According to r2SCAN+D3(BJ), Ag2Ga2S3Te in P3m1 (using the In2Ga2S3Te cell parameters) has a softest optical mode frequency at q = 0 (negative if unstable) of 10.49 cm⁻¹.

According to MEAM (force field), Cr2Mn in Cmcm (+0.8% isotropic strain within the (010) plane) has a softest optical mode frequency at q = 0 (negative if unstable) of 101.8 cm⁻¹.

At the r2SCAN+D4 level, sodium iodate in R3m shows a softest optical mode frequency at q = 0 (negative if unstable) of 12.01 cm⁻¹, an average electronic part of the relative permittivity of 3.303, a n∞ (orientational average) of 1.817 and a double refraction (ne − no) of -0.101. When NaIO3 (orthorhombic, Pnma) is measured, the refractive index is 1.58 (at 589 nm, least principal value).

According to rVV10, vanadium pentasulfide in P2_1/m (-0.5% isotropic strain within the (001) plane) has a softest optical mode frequency at q = 0 (negative if unstable) of 67.96 cm⁻¹.

At the PET-OMat-S (machine-learned potential) level, Ti4ZnSiC2 in P-6m2 shows a softest optical mode frequency at q = 0 (negative if unstable) of 90.41 cm⁻¹.

According to DFT-PBEsol, strontium arsenide in P-3m1 has a softest optical mode frequency at q = 0 (negative if unstable) of 89.60 cm⁻¹.

According to DFT-HSE06, Ga2Al3O8 in C2/m has a softest optical mode frequency at q = 0 (negative if unstable) of 150.7 cm⁻¹.

According to DFT-r2SCAN, KLiZnTe2 in P3m1 has a softest optical mode frequency at q = 0 (negative if unstable) of 52.75 cm⁻¹.

According to SevenNet-l3i5 (machine-learned potential), Au2ZnSiO4 in I-4 has a softest optical mode frequency at q = 0 (negative if unstable) of -53.82 cm⁻¹.

At the r2SCAN+rVV10 level, tin(II) iodide in P3m1 (strained +3.38% in shear between [0001] and [1-100]) shows a softest optical mode frequency at q = 0 (negative if unstable) of 11.95 cm⁻¹.

At the DFT-HSE06 level, 1T-palladium diselenide (+1% strain applied along the [0001] axis) shows a softest optical mode frequency at q = 0 (negative if unstable) of 150.1 cm⁻¹.

At the DFT-PBEsol level, Ti2Ag4Ni2B in I4/mmm shows a softest optical mode frequency at q = 0 (negative if unstable) of -84.26 cm⁻¹.